Calculated properties

BiSnSbO₆ [P312]; r2SCAN meta-GGA; cell volume V (Z = 1): 123.4 Å³
BaYAg₄ [F4̄3m]; GGA-PBEsol; cell volume V (24 atoms): 539.2 Å³
C13H14O3S [P-1]; r2SCAN+rVV10; cell volume V: 579.1 Å³; number of atoms in the cell: 62; volume per atom: 9.340 Å³
TiGa3N4 [Pm-3m]; GGA-PBEsol; cell volume V: 76.89 Å³; number of atoms in the cell: 8; volume per atom: 9.612 Å³
Y₂UZrN₅H [P1]; r2SCAN meta-GGA; cell volume V (Z = 1): 139.1 Å³; volume per atom: 13.91 Å³
CdGa₂O₄ spinel; GGA-PBE; cell volume V: 667.0 Å³; number of atoms in the cell: 56
Pd₄GeSi₃ [Pm]; RPBE; cell volume V: 127.1 Å³; number of atoms in the cell: 8; volume per atom: 15.88 Å³
DyNiIn₂ [Cmcm]; r2SCAN meta-GGA; cell volume V: 334.4 Å³; number of atoms in the cell: 16
RhSn4 [I41/acd]; PET-OMAD-S (machine-learned potential); cell volume V (40 atoms): 905.1 Å³
Ti₆Ga₂C [P6̄2m]; r2SCAN meta-GGA; cell volume V (9 atoms): 132.6 Å³
GeBi₂Sb₂S₇ [P3m1]; rVV10; cell volume V: 302.0 Å³; number of atoms in the cell: 12
Pt4Cu3 [R3]; PET-MAD-S 1.6 (machine-learned potential); cell volume V (hexagonal axes, 21 atoms): 292.5 Å³; volume per atom: 13.93 Å³
Cd₂Zn₃S₅ [Cm]; HSE06 hybrid DFT; cell volume V: 439.9 Å³; number of formula units Z: 2
CdSiAs₂ [Pmc2₁]; HSEsol; cell volume V: 187.3 Å³; number of formula units Z: 2
ErAgUS4 [Imma]; r2SCAN+rVV10; cell volume V (Z = 4): 695.0 Å³
Ga₂Al₃PAs₄ [Imm2]; HSE06 hybrid DFT; cell volume V: 446.3 Å³; number of formula units Z: 2